DFT results

Calculations on the cesium cadmium phosphide CsCdP (P4/nmm) with r2SCAN+rVV10 yield an elastic shear modulus of 18 GPa and a tensile modulus of 45 GPa.
Calculations on intermetallic Sc2OsPt3Zn2 (R3m) with DFT-r2SCAN yield an elastic shear modulus of 35 GPa and a tensile modulus of 98 GPa.